First-principles data

CdZnSeTe (R3m) by revPBE+D3(BJ) → cell volume V (hexagonal axes) 335.7 Å³, number of formula units Z 3
ZrIrPt (Pnma) by DFT (r2SCAN) → unit cell volume (12 atoms) 199.9 Å³
Sb2S3 (P21/m) by r2SCAN+D3(BJ) → unit cell volume (Z = 2) 250.2 Å³
AgLuZn (P6̄2m) by hybrid DFT (HSE06) → cell volume V 182.0 Å³, number of atoms in the cell 9
Ga₂Te₃ (Imm2) by PET-OMAD-S (machine-learned potential) → cell volume V (Z = 2) 303.9 Å³
KNaSe (F-43m) by DFT-PBEsol → unit cell volume (Z = 4) 380.7 Å³
Rh₂ZnNiBi₈ (I4/mmm) by DFT-PBEsol → conventional cell volume 597.2 Å³, number of atoms in the cell 24, volume per atom 24.88 Å³
Hg₄SeF₂ (Fmm2) by r2SCAN+D4 → unit-cell volume 611.2 Å³, number of atoms in the cell 28, volume per atom 21.83 Å³
Zr3BiTe (P21/m) by r2SCAN+rVV10 → cell volume (Z = 2) 245.8 Å³
Ca2Ag4Sn3GeCl16 (P1) by r2SCAN+rVV10 → unit cell volume (26 atoms) 692.1 Å³
Y₂AgSn (Amm2) by SCAN → cell volume 208.6 Å³, number of formula units Z 2, volume per atom 26.08 Å³
In2AlBP4 (Amm2) by mBEEF → cell volume (Z = 2) 326.2 Å³, volume per atom 20.39 Å³
IrCo8 (I4/mmm) by SevenNet-0 (machine-learned potential) → cell volume V (18 atoms) 202.5 Å³
CSi6 (R3m) by CHGNet 0.3.0 (machine-learned potential) (remark: doubtful: it relaxed to a cell whose proportions differ from the given one's by over 8%) → volume of the unit cell (hexagonal axes, 42 atoms) 682.4 Å³, volume per atom 16.25 Å³
Sr₂ZnO₃ (C2/c) by rigid-ion Morse (force field) → unit cell volume (Z = 8) 734.9 Å³, volume per atom 15.31 Å³
MoSeTe (P63mc) by rev-vdW-DF2 → unit cell volume 137.7 Å³, number of atoms in the cell 6
In8TeS3Se4 (P3m1) by r2SCAN+D3(BJ) → conventional cell volume 466.5 Å³, number of atoms in the cell 16
TiRu₇O₁₆ (Immm) by DFT (r2SCAN) → unit-cell volume 505.4 Å³, number of atoms in the cell 48
Cs₂Rb₂Br₃I (Cmmm) by DFT-PBEsol → volume of the conventional unit cell 731.1 Å³, number of formula units Z 2, volume per atom 45.69 Å³
Ba₃GaN₃H₂ (P2₁) by DFT (r2SCAN) → conventional cell volume (Z = 2) 331.2 Å³
In₅NP₂As₂ (R3m) by DFT-PBE → volume of the conventional unit cell (hexagonal axes, Z = 3) 764.8 Å³
TiSiC₂ (R3m) by SCAN+rVV10 → unit cell volume (hexagonal axes, 24 atoms) 279.4 Å³
Mg₂HgTl (P6₃/mmc) by DFT (r2SCAN) → unit cell volume (8 atoms) 185.3 Å³, volume per atom 23.16 Å³
NaGaO₂ (R3̄m) by vdW-DF3-opt2 → volume of the conventional unit cell (hexagonal axes, 12 atoms) 124.5 Å³, volume per atom 10.38 Å³
K₂GeTe₄ (P2₁/c) by HSEsol → volume of the conventional unit cell (28 atoms) 1029 Å³, volume per atom 36.76 Å³
Yb₂YTaO₇ (Cmcm) by DFT (r2SCAN) → cell volume (Z = 4) 563.6 Å³
La₅Cu₂ (C2/c) by DFT (r2SCAN) → volume of the conventional unit cell (28 atoms) 855.1 Å³
CaZn2SnSi (I-4m2) by hybrid DFT (HSE06) → unit-cell volume (10 atoms) 211.0 Å³, volume per atom 21.10 Å³
InGa₂AlO₆ (R3) by DFT (LDA) → unit cell volume (hexagonal axes) 296.6 Å³, number of formula units Z 3
Zn₆S₅Se (C222) by PET-OMAD-S (machine-learned potential) → cell volume V (24 atoms) 473.1 Å³
TiMoPt₄ (Pmmm) by MACE-MPA-0 (machine-learned potential) → cell volume V 93.22 Å³, number of atoms in the cell 6
C₂₀H₁₈I₂N₂O₆Pd (P1̄) by r2SCAN+rVV10 → unit cell volume (49 atoms) 567.9 Å³